Computed values

- Ga<sub>2</sub>PdSe<sub>4</sub> in Pnnm: PET-MAD, harmonic, on a structure that the potential relaxed and DFT didn't ω<sub>upper</sub>/ω<sub>lower</sub> of the lowest phonon gap (MLIP, 1 if none) 1.12, vibrational zero-point energy calculated with a machine learning force field 28.4 meV atom⁻¹, vibrational entropy at 298 K by a learned potential 258.3 J/(mol K)
- chalcopyrite cadmium tin arsenide (CdSnAs2) in I-42d: DFT (PBEsol) C<sub>p</sub>(300 K) 95.48 J/(mol K), S at 298.15 K 160.96 J/(mol K); vs measured: heat capacity = 97.6 J/(mol K), standard entropy = 173.3 J/(mol K)